With r²SCAN, we obtain for rock-salt ScP a unit cell volume (Z = 4) of 151.0 Å³.
Calculations on SnHfSr<sub>2</sub>O<sub>6</sub> in C2/m with GGA-PBEsol yield a unit cell volume (Z = 2) of 267.2 Å³.
With r2SCAN+D3(BJ), we obtain for ZrSnPtS6 in P3m1 a cell volume of 192.0 Å³ and a number of atoms in the cell of 9.
Calculations on Zn<sub>4</sub>HgMg<sub>3</sub>Se<sub>8</sub> in P3m1 with GGA-PBEsol yield a unit cell volume of 393.5 Å³, a number of atoms in the cell of 16 and a volume per atom of 24.59 Å³.
With PET-OMat-S (machine-learned potential), we obtain for Ni<sub>2</sub>CoRu<sub>5</sub> in I4/mmm a conventional cell volume of 204.3 Å³ and a number of atoms in the cell of 16.
With r²SCAN, we obtain for CaSeO<sub>4</sub> in Imma a volume of the unit cell (Z = 4) of 330.2 Å³.
Calculations on pyrite-type CdSe<sub>2</sub> with GGA-PBEsol yield a unit cell volume of 289.1 Å³ and a number of atoms in the cell of 12.
With HSEsol, we obtain for shandite-type Sn<sub>2</sub>Co<sub>3</sub>S<sub>2</sub> a cell volume V (hexagonal axes) of 326.8 Å³ and a number of formula units Z of 3.
Calculations on Ti<sub>3</sub>Cs<sub>4</sub>S<sub>14</sub> in C2/c with r2SCAN+rVV10 yield a unit cell volume of 2250 Å³, a number of atoms in the cell of 84 and a volume per atom of 26.79 Å³.
With SevenNet-0 (machine-learned potential), we obtain for In3Al2P5 in I-4m2 a volume of the conventional unit cell (20 atoms) of 478.5 Å³.
Calculations on Ga<sub>3</sub>La<sub>4</sub>Si<sub>3</sub>ClF in R3m with r2SCAN+rVV10 yield a unit cell volume (hexagonal axes, Z = 3) of 812.2 Å³ and a volume per atom of 22.56 Å³.
Calculations on MoWTa in Fmm2 with PET-MAD-S 1.6 (machine-learned potential) yield a volume of the unit cell of 197.7 Å³ and a number of formula units Z of 4.
Calculations on WHfB<sub>4</sub> in Immm with GGA-PBEsol yield a unit cell volume (Z = 2) of 109.4 Å³ and a volume per atom of 9.120 Å³.
With GGA-PBEsol, we obtain for Al<sub>2</sub>Ga<sub>2</sub>Zn<sub>4</sub>CaLi in C222 a cell volume V (Z = 2) of 358.3 Å³ and a volume per atom of 17.92 Å³.
With r²SCAN, we obtain for rutile GeO2 in P42/mnm a unit cell volume of 55.86 Å³, a number of atoms in the cell of 6 and a volume per atom of 9.310 Å³.
Calculations on PbInSb<sub>2</sub> in R-3m with GGA-PBEsol yield a unit-cell volume (hexagonal axes, Z = 3) of 347.8 Å³.
Calculations on AlTaGe in I4mm with PBEsol+SOC yield a cell volume (Z = 2) of 95.94 Å³.
With r²SCAN, we obtain for Ga<sub>2</sub>Ca in P6<sub>3</sub>/mmc a volume of the unit cell (6 atoms) of 125.9 Å³.
Calculations on Pb3C2Ge in P3m1 with PET-MAD-S 1.6 (machine-learned potential) yield a volume of the conventional unit cell (Z = 1) of 137.8 Å³ and a volume per atom of 22.96 Å³.
With GGA-PBEsol, we obtain for InRuZrSc in P4mm a unit cell volume (4 atoms) of 75.88 Å³ and a volume per atom of 18.97 Å³.
With PET-OMat-S (machine-learned potential), we obtain for LiNaTe in F-43m a conventional cell volume (Z = 4) of 340.6 Å³.
With GGA-PBEsol, we obtain for CdPtNiZn in I-4m2 a cell volume of 114.3 Å³ and a number of formula units Z of 2.
Calculations on GaCuSiTe<sub>4</sub> in I-4 with HSE yield a unit-cell volume of 406.8 Å³, a number of formula units Z of 2 and a volume per atom of 29.06 Å³.
Calculations on PO2 in C2 with r2SCAN+D3(BJ) yield a unit cell volume (24 atoms) of 379.7 Å³ and a volume per atom of 15.82 Å³.
Calculations on Fe<sub>3</sub>As in Pm-3m with MACE-MPA-0 (machine-learned potential) yield a cell volume V of 48.60 Å³ and a number of formula units Z of 1.
Calculations on In4AsP3 in P-43m with PET-OMat-S (machine-learned potential) yield a conventional cell volume of 217.8 Å³ and a number of formula units Z of 1.
Calculations on As<sub>2</sub>SSe<sub>2</sub> in R-3m with DFT-LDA yield a unit cell volume (hexagonal axes, 15 atoms) of 314.0 Å³ and a volume per atom of 20.93 Å³.
Calculations on CdHgS2 in P-4m2 with GGA-PBEsol yield a unit-cell volume of 200.2 Å³ and a number of formula units Z of 2.
Calculations on Pd2InGa in P4/mmm with r²SCAN yield a cell volume V (4 atoms) of 64.02 Å³ and a volume per atom of 16.00 Å³.
Calculations on NiPd<sub>3</sub>Ge<sub>4</sub> in Pm with PET-OMat-S (machine-learned potential) yield a volume of the conventional unit cell (8 atoms) of 127.3 Å³ and a volume per atom of 15.92 Å³.
Calculations on SrNiSnN in P4/nmm with r2SCAN+rVV10 yield a cell volume V of 145.4 Å³ and a number of atoms in the cell of 8.
With GGA-PBEsol, we obtain for RaSb<sub>2</sub>O<sub>6</sub> in P-31m a unit cell volume (9 atoms) of 147.1 Å³.